DFT results

Sc4AsP3 (Cmmm) was studied in r2SCAN, where its relative increase in electrical resistivity with temperature at 300 K equals 0.42 % per K, its resistivity ρ at T = 77 K equals 1.2 micro-ohm cm, its resistivity of a 8 nm nanowire along the most favorable of the three axes at 300 K equals 64 micro-ohm cm, its current-weighted electron mean free path at 300 K equals 29 nm, its Drude relaxation time at 300 K equals 42 fs and its Wiedemann–Franz estimate of κ_e at T = 300 K equals 40 W/mK.

WRu7 (P-6m2) was studied in r2SCAN, where its relative increase in electrical resistivity with temperature at 300 K equals 0.38 % per K, its resistivity ρ at T = 77 K equals 1.6 micro-ohm cm, its resistivity of a 8 nm nanowire along the most favorable of the three axes at 300 K equals 19 micro-ohm cm, its current-weighted electron mean free path at 300 K equals 7.2 nm, its Drude relaxation time at 300 K equals 9.6 fs and its Wiedemann–Franz estimate of κ_e at T = 300 K equals 51 W/mK.